DFT results

Formula; Symmetry; Functional; Remark; Result
Ca2MgN6C6O6; R-3; r²SCAN+D3(BJ)-ATM; -; "cell volume (hexagonal axes) 624.1 Å³; number of formula units Z 3; volume per atom 9.906 Å³"
TaNbN2; P3m1, trigonal; r2SCAN; -; "unit cell volume 52.18 Å³; number of formula units Z 1; volume per atom 13.05 Å³"
Ni3Pb2O2; R-3m, rhombohedral; PET-OMAD-S (machine-learned potential); -; "conventional cell volume (hexagonal axes, 21 atoms) 326.3 Å³; volume per atom 15.54 Å³"
K6Zn2O5; I-42m, tetragonal; r2SCAN; -; "volume of the conventional unit cell (26 atoms) 490.1 Å³; volume per atom 18.85 Å³"
W3MoS7Se; P3m1; PBE+D3(BJ); -; "unit cell volume 212.0 Å³; number of atoms in the cell 12"
La8Mg3NiMn4O24; R-3, rhombohedral; r²SCAN+rVV10; -; "volume of the unit cell (hexagonal axes) 1380 Å³; number of formula units Z 3"
TlLuTe2; P6_3/mmc, hexagonal; MACE-MPA-0 (machine-learned potential); -; unit cell volume (8 atoms) 277.0 Å³
neptunium pentafluoride (NpF5); I4/m, tetragonal; r2SCAN; -; "unit cell volume 191.2 Å³; number of formula units Z 2"
TiWCo4; F-43m, cubic; SCAN; doubtful; "volume of the unit cell 289.9 Å³; number of formula units Z 4; volume per atom 12.08 Å³"
BaSrSbI; R3m; PBEsol; -; "unit cell volume (hexagonal axes, 12 atoms) 494.6 Å³; volume per atom 41.21 Å³"
Zr2Ta3C5; I4/mmm; PBEsol; -; "unit cell volume 231.7 Å³; number of formula units Z 2"
CsV2S2O; P4/mmm, tetragonal; MACE-MPA-0 (machine-learned potential); -; "conventional cell volume 125.3 Å³; number of formula units Z 1"
Cr2InTaO6; R3; HSE06; doubtful: this method may have relaxed the cell to another structure than the given one; "unit-cell volume (hexagonal axes) 351.4 Å³; number of formula units Z 3"
GdPt5B2; C2/m, monoclinic; r2SCAN; -; "cell volume V 482.2 Å³; number of atoms in the cell 32"
GdRu4Si3B; P4/nmm, tetragonal; PBE; -; cell volume V (Z = 2) 252.7 Å³
ordered Mg0.75Cd0.25Ge2; R-3m, rhombohedral; HSE06; -; "conventional cell volume (hexagonal axes) 771.7 Å³; number of atoms in the cell 36"